DFT results

We ran r2SCAN+rVV10 on PbHgS [P21/m] and found that its total magnetic moment per formula unit is 0.00 μB.

When Ni$_2$MnIn [No. 225] is calculated with LDA (VWN), the total magnetic moment per formula unit is 4.17 μB.

We ran r2SCAN meta-GGA on Er$_2$Ir$_2$Al [No. 71] (remark: 4f moments left out) and found that its total magnetic moment per formula unit is 0.00 μB.

When Ba$_2$CaOsO$_6$ [No. 87] is calculated with PBEsol+SOC (remark: not the ground state; doubtful: the run may have ended in a false, metastable or unconverged electronic or spin state), the total magnetic moment per formula unit is 0.85 μB.

We ran HSEsol on Cs$_{20}$IrAs$_3$S$_{16}$F$_8$ [No. 38] and found that its total magnetic moment per formula unit is 0.00 μB.

We ran r2SCAN meta-GGA on La3CSb [Pnma] and found that its total magnetic moment per formula unit is 0.00 μB.

We ran GGA-PBE on Co2CuAl [P-6m2] (remark: another spin order may be lower) and found that its total magnetic moment per formula unit is 2.21 μB.

We ran r2SCAN+D4 on Bi$_2$Ge$_2$Po$_2$Te$_3$ [No. 156] and found that its total magnetic moment per formula unit is 0.00 μB.

When Li$_3$Mo$_2$N$_4$ [No. 187] is calculated with r2SCAN meta-GGA (remark: the magnetic order is undecided), the total magnetic moment per formula unit is 0.17 μB.

When Co$_5$Cu$_2$ [No. 71] is calculated with BEEF-vdW (remark: another spin order may be lower), the total magnetic moment per formula unit is 8.20 μB.

When NiMnF$_4$ [No. 65] is calculated with HSE06 hybrid DFT, the total magnetic moment per formula unit is 3.0 μB.

When MgCdFeO$_4$ [No. 15] is calculated with r2SCAN+U, the total magnetic moment per formula unit is 0.00 μB.

We ran GGA-PBE on TaRh$_2$B$_2$ [No. 144] and found that its total magnetic moment per formula unit is 0.00 μB.

When Cs$_4$SnF$_6$ [No. 44] is calculated with rVV10, the total magnetic moment per formula unit is 0.00 μB.

When Ba$_2$ZrMoO$_6$ [No. 8] is calculated with r2SCAN+U, the total magnetic moment per formula unit is 0.00 μB.

When Nb$_2$VC$_2$ [No. 166] is calculated with r2SCAN meta-GGA, the total magnetic moment per formula unit is 0.00 μB.

We ran GGA-PBE on LiVF4 [I41/a] (remark: another spin order may be lower) and found that its total magnetic moment per formula unit is 2.00 μB.

When TaPt2 [Immm] is calculated with r2SCAN meta-GGA, the total magnetic moment per formula unit is 0.00 μB.

We ran r2SCAN+U on Sr2TaMoO6 [P21/c] and found that its total magnetic moment per formula unit is 0.00 μB.

We ran GGA-PBEsol on Mn$_4$Rh$_4$CuIr$_3$Si$_4$ [No. 215] (remark: another spin order may be lower) and found that its total magnetic moment per formula unit is 17.89 μB.

When Cu$_2$Zr$_2$O$_5$ [No. 2] is calculated with r2SCAN meta-GGA, the total magnetic moment per formula unit is 0.00 μB.

We ran r2SCAN meta-GGA on MgNbFe$_4$ [No. 216] and found that its total magnetic moment per formula unit is 7.11 μB.

We ran GGA-PBEsol on Na2FeRuS6 [R-3] (remark: another spin order may be lower) and found that its total magnetic moment per formula unit is 2.30 μB.

We ran GGA-PBE on Ca$_2$LaBiO$_6$ [No. 4] and found that its total magnetic moment per formula unit is 0.00 μB.